Computed values

Q: What does PBEsol give for ScNbMnFe (space group P42/mmc, tetragonal) (+1.5% biaxial strain parallel to (001))?
A: The strain normal to the (001) plane is -0.976 %.